CaMg4Zn2 in R-3m by r2SCAN → unscreened plasma frequency 5.51 eV, RMS Fermi velocity 7.32 ×10⁵ m/s, resistivity–mean free path product (ρλ) 12.8 ×10⁻¹⁶ Ω m², smallest principal plasma frequency 4.61 eV, maximum Drude plasma frequency 5.91 eV, ρ$_{0λ}$ along the best axis 11.3 ×10⁻¹⁶ Ω m²
Cu$_2$GeTeS$_2$ in Imm2, temperature: 300 by HSE06 → c-axis lattice thermal conductivity at 300 K from the Boltzmann transport equation with HSE06 3.44 W/mK
MgMoPt$_2$ in P4/mmm by r2SCAN → reflectance at 450 nm 57 %, reflectance at 550 nm 58 %, reflectance at 633 nm 63 %, reflectance at 650 nm 63 %
YbGa2 in P63/mmc by r2SCAN → ε$_2$^inter(3 eV) 15, ε$_2$^inter(5 eV) 8.0
HfTcSn in I4/mmm by r2SCAN → ε$_2$^inter(3 eV) 22, ε$_2$^inter(5 eV) 13
vasilite (Pd$_{16}$S$_7$), neutral missing Pd atom (V$_{\mathrm{Pd}}$), Wyckoff 8c, x = 0.12, y = 0.12, z = 0.12, palladium-rich by r2SCAN → formation energy without structural relaxation 0.54 eV, total moment difference (final − initial) 0.0 μ_B
TiRhGa in P-62m by r2SCAN → average QTAIM atomic volume of Ti 10.1 Å3, average QTAIM atomic volume of Rh 19.7 Å3, average QTAIM atomic volume of Ga 14.6 Å3
Zr5NiZn4 in P4/mmm by LDA (remark: doubtful: the average over energy may be far from the value at the Fermi level itself, and can even change the other way) → average DOS within approximately ±0.2 eV of the Fermi level 0.775 states/eV per atom
titanium dioxide (101) (I4$_1$/amd) deposited on cubic calcium fluoride (111) by r2SCAN+rVV10 → ideal work of separation (W$_{sep}$) 0.66 J m⁻², smallest cross-interface atomic separation 2.07 angstrom, interface dipole potential 1.33 eV
barium monosilicide on a 3C-SiC(001) substrate by r2SCAN with HSE06 band edges (remark: this method failed its lab check) → barrier height Φ$_{Bn}$ 0.35 eV, barrier height Φ$_{Bp}$ 1.87 eV
Y$_6$Fe$_2$Sb in Immm by r2SCAN → Y 4d PDOS per atom integrated over occupied states 2.1, E$_F$-referenced center of mass of the occupied Y 4d partial DOS -1.51 eV, Fe 3d PDOS per atom integrated over occupied states 6.8, E$_F$-referenced center of mass of the occupied Fe 3d partial DOS -2.24 eV, Sb 5s PDOS per atom integrated over occupied states 1.5, E$_F$-referenced center of mass of the occupied Sb 5s partial DOS -9.93 eV
tetragonal TaO(PO$_4$), T = 300 K by r2SCAN → third-order force as a percentage of the second-order force for classical thermal displacements 12, percentage contribution of four-phonon processes to the scattering of heat-carrying phonons 12, percentage contribution of tunneling to thermal conductivity 2
ZrPtGe in Pnma, electron transport by r2SCAN+SOC (remark: The undoped crystal's own electrons and holes change the coefficient by 10 μV/K or more up to 10²⁰ per cm³ at 300 K, up to 10²⁰ at 600 K and up to 10²¹ at 900 K, and the second set's often at heavier doping and lower temperature too. Those values hang on the overlap, and on giving electrons and holes the same relaxation time. HSE06 gives these bands no gap) → 600 K Seebeck coefficient when doped to 1e+18 carriers per cubic centimeter -21 μV/K, 600 K Seebeck coefficient when doped to 1e+19 carriers per cubic centimeter -23 μV/K, 600 K Seebeck coefficient when doped to 1e+20 carriers per cubic centimeter -37 μV/K, 600 K Seebeck coefficient when doped to 1e+21 carriers per cubic centimeter -58 μV/K
Tb$_3$CuSiSe$_7$ in P6$_3$ by r2SCAN shifted to the HSE06 gap → refractive index for 589 nm light polarised normal to the c axis 3.03, n$_c$(589 nm) 2.92
Ni$_5$SnS$_2$ in I4/mmm by r2SCAN+rVV10 → small-sphere absorption in water over the 400–700 nm range 21 μm²/μm³, small-sphere absorption in water over the 700–1350 nm range 4.3 μm²/μm³
Rb2CaTa2O7 in I4/mmm by r2SCAN → average QTAIM atomic volume of Rb 24.2 Å3, average QTAIM atomic volume of Ca 12.4 Å3, average QTAIM atomic volume of Ta 8.9 Å3, average QTAIM atomic volume of O 14.2 Å3